Within rVV10, Al<sub>2</sub>LaPtGa [I4mm] is found to have a volume of the conventional unit cell (Z = 2) of 207.2 Å³.
SnSiGe4N8 [Pm] was studied in HSEsol+SOC, where its volume of the conventional unit cell equals 173.0 Å³ and its number of atoms in the cell equals 14.
K<sub>2</sub>CaSi<sub>4</sub>O<sub>10</sub> [P-1] was studied in r2SCAN+rVV10, where its volume of the conventional unit cell equals 506.3 Å³ and its number of atoms in the cell equals 34.
CrRh<sub>2</sub>Pb [I4/mmm] was studied in r2SCAN, where its volume of the conventional unit cell equals 127.6 Å³ and its number of formula units Z equals 2.
Sr<sub>2</sub>ZrSnO<sub>6</sub> [C2/m] was studied in LDA, where its volume of the conventional unit cell (Z = 2) equals 265.2 Å³.
Cu2Au3Sn [Cmmm] was studied in PET-OMAD-S (machine-learned potential), where its volume of the conventional unit cell (Z = 2) equals 193.3 Å³.
Within AM05, Ru<sub>3</sub>Sn<sub>7</sub> [Im-3m] is found to have a volume of the conventional unit cell of 811.2 Å³ and a number of formula units Z of 4.
Within PBE, In<sub>3</sub>NPAs [P3m1] is found to have a volume of the conventional unit cell (Z = 2) of 283.6 Å³.
LaInCu2O4 [P2/m] was studied in PBEsol, where its volume of the conventional unit cell equals 125.8 Å³ and its number of atoms in the cell equals 8.
Within WC, Ag [Fm-3m] is found to have a volume of the conventional unit cell of 67.39 Å³ and a number of atoms in the cell of 4.
Al<sub>2</sub>Mo<sub>5</sub> [R-3m] was studied in PBEsol, where its volume of the conventional unit cell (hexagonal axes, Z = 3) equals 318.3 Å³.
Within r2SCAN, Zr<sub>5</sub>In<sub>4</sub>Al [P4/mmm] is found to have a volume of the conventional unit cell of 214.1 Å³, a number of formula units Z of 1 and a volume per atom of 21.41 Å³.
Ca<sub>3</sub>Ag<sub>2</sub>Sn [P-3m1] was studied in r2SCAN, where its volume of the conventional unit cell equals 311.8 Å³ and its number of atoms in the cell equals 12.
Within PET-OMat-S (machine-learned potential), FePt2Co [Pmmm] is found to have a volume of the conventional unit cell (4 atoms) of 52.41 Å³.
C<sub>7</sub>H<sub>8</sub>Cl<sub>2</sub>O<sub>4</sub> [C2] was studied in r2SCAN+D3(BJ), where its volume of the conventional unit cell (Z = 4) equals 937.0 Å³ and its volume per atom equals 11.15 Å³.
Ni was studied in WC, where its volume of the conventional unit cell (4 atoms) equals 41.86 Å³.